| Formula | Symmetry | System | Method | Remark | Result |
|---|---|---|---|---|---|
| CsAg2RuBr8 | P-1 | - | r²SCAN+rVV10 | - | E_above_hull 68 meV per atom; cohesive energy 2.75 eV atom⁻¹; DOS at EF 0.35 per eV per atom; γ_band 9.7 mJ/(mol K²); crystal density 5.13 g/cm^3 |
| Sr3Pt2Ga9 | Immm | - | r2SCAN | - | E_above_hull 91 meV per atom; cohesive energy 3.62 eV atom⁻¹; DOS at EF 0.34 per eV per atom; γ_band 11.1 mJ/(mol K²); crystal density 7.46 g/cm^3; formation energy per atom including spin-orbit coupling -0.594 eV atom⁻¹ |
| YNi2Sn3 | I4/mmm | - | r2SCAN | - | E_above_hull 31 meV per atom; cohesive energy 4.31 eV atom⁻¹; DOS at EF 0.47 per eV per atom; γ_band 6.60 mJ/(mol K²); crystal density 7.58 g/cm^3; formation energy per atom including spin-orbit coupling -0.438 eV atom⁻¹ |
| alpha-magnesium silver antimonide (MgAgSb) | - | - | r²SCAN+rVV10, harmonic | - | r2SCAN first phonon gap ω_top/ω_bottom (no gap = 1) 1.11; DFT-r2SCAN zero point energy 23.3 meV per atom; r2SCAN vibrational entropy at 298 K 123.9 J/(mol K) |
| ordered Ta0.5Nb0.5Te2 | P1 | - | r²SCAN+rVV10 | - | E_above_hull 8 meV per atom; cohesive energy 4.67 eV atom⁻¹; DOS at EF 0.36 per eV per atom; γ_band 2.58 mJ/(mol K²); crystal density 8.15 g/cm^3; formation energy per atom including spin-orbit coupling -0.480 eV atom⁻¹ |
| CuFe2Rh3S8 | R3m | - | r2SCAN | - | lattice vibrational entropy at 50 K 22 J/(mol K); lattice vibrational entropy at 100 K 91 J/(mol K); lattice vibrational entropy at 200 K 239 J/(mol K); lattice vibrational entropy at 298 K 356 J/(mol K); lattice vibrational entropy at 600 K 584 J/(mol K); lattice vibrational entropy at 1000 K 759 J/(mol K) |
| SrNi2V2O8 | R-3 | - | r²SCAN+U | - | lattice vibrational entropy at 50 K 21 J/(mol K); lattice vibrational entropy at 100 K 72 J/(mol K); lattice vibrational entropy at 200 K 178 J/(mol K); lattice vibrational entropy at 298 K 265 J/(mol K); lattice vibrational entropy at 600 K 456 J/(mol K); lattice vibrational entropy at 1000 K 612 J/(mol K) |
| CaSc2Ga6 | P6/mmm | - | r2SCAN | - | E_above_hull 59 meV per atom; cohesive energy 3.58 eV atom⁻¹; DOS at EF 0.40 per eV per atom; γ_band 8.55 mJ/(mol K²); crystal density 5.41 g/cm^3 |
| Ce2MnN3 | Immm | - | r2SCAN | - | lattice vibrational entropy at 50 K 7.2 J/(mol K); lattice vibrational entropy at 100 K 31.8 J/(mol K); lattice vibrational entropy at 200 K 87.6 J/(mol K); lattice vibrational entropy at 298 K 133.8 J/(mol K); lattice vibrational entropy at 600 K 227.4 J/(mol K); lattice vibrational entropy at 1000 K 301.8 J/(mol K) |
| BiCu2F6 | C2/m | - | r2SCAN | - | CV at 50 K 60.3 J/(mol K); CV at 100 K 124.2 J/(mol K); CV at 200 K 184.5 J/(mol K); CV at 298 K 204.3 J/(mol K); CV at 600 K 218.7 J/(mol K); CV at 1000 K 222.3 J/(mol K) |
| glassy Si–Al–Ca–O–N (26.8 at.% Si, 6.6 at.% Al, 5.4 at.% Ca, 45.9 at.% O and 15.3 at.% N) | - | - | r²SCAN+rVV10 | a learned potential made the glass | phonon entropy Sph (T = 300 K) 1.64 k_B per atom; energy of zero-point motion 99.4 meV per atom |
| Ca10(O2)(PO4)6 | P-3 | - | r2SCAN | - | lattice vibrational entropy at 50 K 42 J/(mol K); lattice vibrational entropy at 100 K 181 J/(mol K); lattice vibrational entropy at 200 K 496 J/(mol K); lattice vibrational entropy at 298 K 756 J/(mol K); lattice vibrational entropy at 600 K 1340 J/(mol K); lattice vibrational entropy at 1000 K 1835 J/(mol K) |
| CoGaAl2 | Cm | - | PET-MAD, harmonic, at constant volume, on a structure that the potential relaxed and DFT didn't | - | harmonic heat capacity at 298 K by a learned potential 88.8 J/(mol K) |
| La2TmCuS5 | Cmc21 | - | r2SCAN | - | E_above_hull 4 meV per atom; DOS at EF 0.03 per eV per atom; γ_band 0.63 mJ/(mol K²); crystal density 5.68 g/cm^3 |
| MnCo2Al2Ga2 | F222 | - | PBEsol+DMFT | - | Sommerfeld coefficient γ 39.193 mJ/(mol K²) |
| CsCd4As3 | P4/mmm | - | r2SCAN | - | lowest zone-center optical phonon frequency (negative if imaginary) 39.53 cm-1; mean linear thermal expansivity at 300 K 21.83 ppm/°C; mode-averaged Grüneisen parameter at T = 300 K 1.328; heat capacity at 300 K under constant pressure 199.84 J/(mol K); S(298.15 K) 377.52 J/(mol K) |
| Sc2TiN2 | R-3m | lattice parameters set to Sc2ZrN2 values | PBEsol+DMFT | - | Sommerfeld coefficient γ 4.640 mJ/(mol K²) |
| TiNb2Mo | Fm-3m | - | PBEsol+DMFT | - | Sommerfeld coefficient γ 17.000 mJ/(mol K²) |
| Mo4Cr | P-1 | - | PBEsol+DMFT | - | Sommerfeld coefficient γ 8.925 mJ/(mol K²) |
| sigma-V2Co | - | - | r2SCAN | - | E_above_hull 27 meV per atom; cohesive energy 4.82 eV atom⁻¹; DOS at EF 0.95 per eV per atom; γ_band 6.72 mJ/(mol K²); crystal density 7.38 g/cm^3 |
| W3Nb | Ama2 | - | PBEsol+DMFT | - | Sommerfeld coefficient γ 7.416 mJ/(mol K²) |
| Fe2IrSi | Immm | - | r2SCAN | - | E_above_hull 94 meV per atom; cohesive energy 5.59 eV atom⁻¹; DOS at EF 0.41 per eV per atom; γ_band 3.88 mJ/(mol K²); crystal density 11.16 g/cm^3; formation energy per atom including spin-orbit coupling -0.296 eV atom⁻¹ |
| TaO2I | Cmcm | - | r²SCAN+rVV10 | - | lattice vibrational entropy at 50 K 12.8 J/(mol K); lattice vibrational entropy at 100 K 37.2 J/(mol K); lattice vibrational entropy at 200 K 78.0 J/(mol K); lattice vibrational entropy at 298 K 108.4 J/(mol K); lattice vibrational entropy at 600 K 170.0 J/(mol K); lattice vibrational entropy at 1000 K 219.2 J/(mol K) |
| PdP2O7 | P21/c | - | r2SCAN | - | CV at 50 K 18 J/(mol K); CV at 100 K 55 J/(mol K); CV at 200 K 115 J/(mol K); CV at 298 K 155 J/(mol K); CV at 600 K 213 J/(mol K); CV at 1000 K 234 J/(mol K) |